At the TM level, Ru2PtNiAl4 (P4mm) shows a cell volume (Z = 1) of 104.7 Å³.

At the SevenNet-0 (machine-learned potential) level, Zr2N (P42/mnm) shows a volume of the unit cell of 98.30 Å³ and a number of atoms in the cell of 6.